Q: What does HSE give for In 3d5/2 core-level photoemission in tetragonal In₂ZnSc in P4/mmm, #123?
A: The binding energy EB (EF = 0) is 441.27 eV.

Q: What does r²SCAN give for Ca 2p core-level photoemission in orthorhombic RhCa₂Sr in Cmcm, #63 (reference: calcium, in space group 225)?
A: The binding energy EB (EF = 0) is 345.53 eV, the XPS chemical shift is -0.67 eV, the initial-state contribution to the core-level shift is -1.01 eV and the screening contribution to ΔEB is 0.34 eV.

Task: estimate the HSE result for Zr 3d5/2 core-level photoemission in rhombohedral Zr₃O in R-3c, #167.
Answer: binding energy EB (EF = 0) 178.24 eV

Task: estimate the r²SCAN result for the Se 3d core level of Hg4TeSeS2 in I-42m (reference: 2H-NbSe2, in space group 194).
Answer: binding energy EB (EF = 0) 53.34 eV, XPS chemical shift 0.24 eV, initial-state contribution to the core-level shift 0.25 eV and screening contribution to ΔEB -0.01 eV